First-principles data

crystal; space group; case; functional; magnetic moment [μ_B/atom]
Fr2NaFeCl6; Fm-3m; -; r2SCAN+rVV10; 0.50
Ni₈Nb; -; (100) surface slab, approx. thickness: 11 Å, orientation: {110} (parent cubic basis), substitution: Cu for outermost Ni; DFT-HSE06; 0.28